First-principles data

1. AuTc(PO4)2 (P-1): r²SCAN valence band effective density of states Nv at room temperature 3.1e+19 cm⁻³, energy separation to the next valence band of the same spin 0.45 eV, magnitude of the VBM offset between spin channels 0.21 eV
2. Rb3WF7 (P4/mbm): r²SCAN+U valence band effective density of states Nv at room temperature 1.2e+21 cm⁻³, energy separation to the next valence band of the same spin 0.00 eV, magnitude of the VBM offset between spin channels 1.59 eV
3. Rb2WF7 (Pmn21): r²SCAN+U valence band effective density of states Nv at room temperature 1.1e+21 cm⁻³, energy separation to the next valence band of the same spin 0.00 eV
4. CuTa2O6 (Pmmm): r²SCAN valence band effective density of states Nv at room temperature 6.4e+19 cm⁻³, energy separation to the next valence band of the same spin 0.03 eV, magnitude of the VBM offset between spin channels 0.14 eV
5. BaW2O6 (C2/m): r²SCAN+U valence band effective density of states Nv at room temperature 2.8e+20 cm⁻³, energy separation to the next valence band of the same spin 0.23 eV, magnitude of the VBM offset between spin channels 2.17 eV
6. CrI2·2H2O (C2/m): r²SCAN+U+rVV10 valence band effective density of states Nv at room temperature 2.1e+20 cm⁻³, energy separation to the next valence band of the same spin 1.14 eV, magnitude of the VBM offset between spin channels 1.62 eV
7. K2SrNpCl8 (P2/m): r²SCAN+rVV10 valence band effective density of states Nv at room temperature 5.6e+19 cm⁻³, energy separation to the next valence band of the same spin 0.08 eV, magnitude of the VBM offset between spin channels 0.05 eV
8. Tl2CrPu3O12 (C2/m): r²SCAN valence band effective density of states Nv at room temperature 1.2e+20 cm⁻³, energy separation to the next valence band of the same spin 0.06 eV, magnitude of the VBM offset between spin channels 0.73 eV
9. Ho2CuGe4O12 (P-1): r²SCAN valence band effective density of states Nv at room temperature 2e+20 cm⁻³, energy separation to the next valence band of the same spin 0.45 eV, magnitude of the VBM offset between spin channels 0.21 eV
10. AgPuO3 (Pnma): r²SCAN valence band effective density of states Nv at room temperature 1.4e+20 cm⁻³, energy separation to the next valence band of the same spin 0.00 eV, magnitude of the VBM offset between spin channels 0.63 eV
11. Li2Cu2PuS4 (C2/m): r²SCAN valence band effective density of states Nv at room temperature 1.2e+20 cm⁻³, energy separation to the next valence band of the same spin 0.00 eV, magnitude of the VBM offset between spin channels 0.07 eV
12. KAmSiS4 (P21): r²SCAN+rVV10 valence band effective density of states Nv at room temperature 2.4e+20 cm⁻³, energy separation to the next valence band of the same spin 0.01 eV, magnitude of the VBM offset between spin channels 0.70 eV
13. Rb2Pu3O8(SeO3)2 (P-1): r²SCAN valence band effective density of states Nv at room temperature 3e+20 cm⁻³, energy separation to the next valence band of the same spin 0.07 eV, magnitude of the VBM offset between spin channels 0.47 eV
14. NiTaO4 (I41md): r²SCAN+U valence band effective density of states Nv at room temperature 4.6e+19 cm⁻³, energy separation to the next valence band of the same spin 0.17 eV, magnitude of the VBM offset between spin channels 0.05 eV
15. K4NpTa3O12 (Im-3m): r²SCAN valence band effective density of states Nv at room temperature 2.4e+20 cm⁻³, energy separation to the next valence band of the same spin 0.54 eV, magnitude of the VBM offset between spin channels 1.55 eV
16. Zn2Cr2O7 (Cm): r²SCAN+U valence band effective density of states Nv at room temperature 6.8e+19 cm⁻³, energy separation to the next valence band of the same spin 0.70 eV, magnitude of the VBM offset between spin channels 1.16 eV
17. C14H24CuN2O10S4 (P-1): r²SCAN+rVV10 valence band effective density of states Nv at room temperature 3.9e+20 cm⁻³, energy separation to the next valence band of the same spin 0.64 eV, magnitude of the VBM offset between spin channels 0.27 eV
18. Ca2ScNpN4 (P2/m): r²SCAN valence band effective density of states Nv at room temperature 9e+19 cm⁻³, energy separation to the next valence band of the same spin 0.73 eV, magnitude of the VBM offset between spin channels 1.21 eV
19. NaRuP2O7 (C2): r²SCAN valence band effective density of states Nv at room temperature 8.6e+19 cm⁻³, energy separation to the next valence band of the same spin 0.38 eV, magnitude of the VBM offset between spin channels 0.34 eV
20. RbTlNbBr6 (C2/c): r²SCAN+rVV10 valence band effective density of states Nv at room temperature 2.7e+20 cm⁻³, energy separation to the next valence band of the same spin 0.00 eV, magnitude of the VBM offset between spin channels 1.62 eV
21. CmClF2 (Cmcm): r²SCAN valence band effective density of states Nv at room temperature 2.7e+20 cm⁻³, energy separation to the next valence band of the same spin 0.03 eV, magnitude of the VBM offset between spin channels 0.25 eV
22. CoF3 (C2/m): r²SCAN+U+rVV10 valence band effective density of states Nv at room temperature 2.4e+21 cm⁻³, energy separation to the next valence band of the same spin 0.00 eV
23. LiBaNpSe3 (Cmcm): r²SCAN+rVV10 valence band effective density of states Nv at room temperature 5e+19 cm⁻³, energy separation to the next valence band of the same spin 0.00 eV, magnitude of the VBM offset between spin channels 1.54 eV
24. Mg2CoV2O8 (Cmce): r²SCAN+U valence band effective density of states Nv at room temperature 1.5e+20 cm⁻³, energy separation to the next valence band of the same spin 0.14 eV, magnitude of the VBM offset between spin channels 0.29 eV